Compound & Symmetry & System & Functional & Result \\
\hline
HfNi3 & Pm-3m & - & r2SCAN & lowest optical phonon at the zone centre (negative if imaginary) 147.6 cm⁻¹ \\
FeNi2Ge2As & Pnma & - & PBEsol & density 8.34 g/cm³; energy above competing phases 28 meV/atom; states at Fermi level 0.34 per eV per atom \\
Gd2SnI2 & P-3m1 & - & r²SCAN+rVV10 & mean spins with what they induce (Gd) 7 μB \\
Li6CrF12 & R-3 & - & r2SCAN & mean Bader basin volume (Li) 3.0 Å³; mean Bader basin volume (Cr) 5.5 Å³; mean Bader basin volume (F) 13.8 Å³ \\
CdHgC4N4Se2S2 & C2 & - & r2SCAN & mean electronic relative permittivity 3.491; long-wavelength refractive index (mean over directions) 1.869 \\
KPd2O3 & R-3m & valence-band holes & HSE06 with spin–orbit coupling & highest power factor over relaxation time (300 K) 6.8 ×10¹⁰ W/(m K² s); highest power factor over relaxation time (600 K) 13 ×10¹⁰ W/(m K² s); highest power factor over relaxation time (900 K) 23 ×10¹⁰ W/(m K² s) \\
Ta4WRu3 & I4/mmm & - & SevenNet-l3i5 (machine-learned potential) & lowest optical phonon at the zone centre (negative if imaginary) 28.17 cm⁻¹ \\
ScTlTe2 & R-3m & - & PBEsol & volume 30.0 Å³ per atom \\